First-principles data

r2SCAN and r2SCAN+rVV10 predicts that Ba₄BiSbO in I4mm, #107 (remark: signs depend on the cell's orientation) has a r33 of -5.06 pm/V, a r51 of 3.93 pm/V and a r13 of 2.94 pm/V.
r2SCAN and r2SCAN+rVV10 gives HfSeS in P3m1, #156 (remark: signs depend on the cell's orientation) a r51 of -3.88 pm/V, a r22 of -2.80 pm/V, a r33 of 0.90 pm/V and a r13 of 0.05 pm/V.
DFT-r2SCAN predicts that Ba2YScO5 in Cmc21 (remark: signs depend on the cell's orientation) has a r13 of 1.93 pm/V, a r42 of 1.25 pm/V, a r23 of 1.23 pm/V, a r51 of 1.01 pm/V and a r33 of 0.20 pm/V.
DFT-r2SCAN predicts that LaBiO3 in R3c (remark: signs depend on the cell's orientation) has a r33 of -9.51 pm/V, a r13 of -6.97 pm/V, a r51 of -6.96 pm/V and a r22 of -3.87 pm/V.
r2SCAN and r2SCAN+rVV10 gives Ba₃Sr₃As₄P₂ in P6̄2m, #189 (remark: signs depend on the cell's orientation) a r11 of 2.18 pm/V.
DFT-r2SCAN gives Y₃NbO₇ in C222₁, #20 (remark: signs depend on the cell's orientation) a r63 of -1.14 pm/V, a r41 of 0.80 pm/V and a r52 of -0.01 pm/V.
DFT-r2SCAN gives Mg₃InGaO₆ in R3m, #160 (remark: signs depend on the cell's orientation) a r33 of 1.48 pm/V, a r22 of 0.17 pm/V, a r51 of -0.13 pm/V and a r13 of 0.10 pm/V.
DFT-r2SCAN gives RbSr(CO₃)F in P6̄m2, #187 (remark: signs depend on the cell's orientation) a r22 of -3.26 pm/V.
DFT-r2SCAN predicts that beta-silver metavanadate in Cm, #8 (remark: signs depend on the cell's orientation) has a r31 of -1.57 pm/V, a r62 of 0.66 pm/V, a r51 of 0.64 pm/V, a r42 of -0.58 pm/V, a r33 of -0.56 pm/V and a r21 of -0.15 pm/V.
DFT-r2SCAN predicts that La3InO6 in Cmc21 (remark: signs depend on the cell's orientation) has a r33 of 2.71 pm/V, a r51 of -1.34 pm/V, a r13 of -1.34 pm/V, a r42 of -0.56 pm/V and a r23 of -0.38 pm/V.
DFT-r2SCAN predicts that BaSrAl₄O₈ in Imm2, #44 (remark: signs depend on the cell's orientation) has a r42 of -0.75 pm/V, a r51 of -0.72 pm/V, a r13 of -0.64 pm/V, a r23 of -0.24 pm/V and a r33 of -0.15 pm/V.